Compound  Space group  Case  Method  Cell volume per atom [A^3/atom]
ScZr3C4  Pm-3m  -  DFT (r2SCAN)  13.0
monoclinic SnCd2Sr3Ge  C2/m, No. 12  -  PET-OMat-S (machine-learned potential)  32.5
trigonal U2N2Se  P-3m1, No. 164  -  DFT (r2SCAN)  17.9
La1.792Lu0.208O3  Ia-3, No. 206  randomly substituted solid solution  DFT (r2SCAN)  17.9